According to HSE, TiTaZrAl₅ (space group P4/mmm) has a C33 of 235.4 GPa, a C44 of 100.8 GPa, a Poisson's ratio from the Hill-averaged bulk and shear moduli of 0.222, a longitudinal wave speed cL in a polycrystal of 6.441 km s⁻¹, an aggregate shear-wave velocity VS of 3.850 km s⁻¹ and a Debye temperature (elastic) of 496.1 K. According to vdW-DF3-opt2, Nb₄C₃Br₂ (space group P3̄m1) has a ρ of 7.15 g/cc, a ΔE vs. competing phases of 43 meV atom⁻¹ and a density of states at the Fermi energy of 0.35 per eV per atom. At the r2SCAN+U+rVV10 level, KZnVCl₆ (space group C2/c) shows a V–Cl nearest-neighbor distance of 2.37 Å, a Zn–Cl nearest-neighbor distance of 2.43 Å and a K–Cl nearest-neighbor distance of 3.07 Å. At the r²SCAN level, Y₂RhIrIn₄ (space group Amm2) shows an average Bader charge of Y of 1.69 e, an average Bader charge of Rh of -1.41 e, an average Bader charge of Ir of -1.77 e and an average Bader charge of In of -0.05 e.